First-principles data

1. CoPdInSb (Pmn21): PBEsol+DMFT largest screened d-shell local moment in the paramagnetic phase 0.248 μ_B, largest instantaneous d-electron local moment 1.377 μ_B, quasiparticle mass enhancement 1.417
2. In1 Ni1 Se8 V4 (F-43m): PBEsol+DMFT largest screened d-shell local moment in the paramagnetic phase 1.242 μ_B, largest instantaneous d-electron local moment 2.173 μ_B, quasiparticle mass enhancement 2.755
3. CrRuIrGa (F-43m), (110) surface, 6.3 Å film: PBEsol+DMFT (remark: not the ground state) largest screened d-shell local moment in the paramagnetic phase 2.978 μ_B, largest instantaneous d-electron local moment 3.338 μ_B
4. ordered Mo0.5W0.5Au2 (Amm2): PBEsol+DMFT largest screened d-shell local moment in the paramagnetic phase 0.366 μ_B, largest instantaneous d-electron local moment 1.851 μ_B, quasiparticle mass enhancement 1.134